First-principles data

crystal; space group; method; CV,m at 50 K [J/(mol K)]; CV,m at 100 K [J/(mol K)]; CV,m at 200 K [J/(mol K)]; CV,m at 298 K [J/(mol K)]; CV,m at 600 K [J/(mol K)]; CV,m at 1000 K [J/(mol K)]
LaNiO2(O2); P-1; r2SCAN+U; 20.4; 51.6; 93.0; 115.2; 138.6; 145.2
Cu2AuF8; P-1, no. 2; r2SCAN+rVV10; 51; 114; 195; 230; 262; 270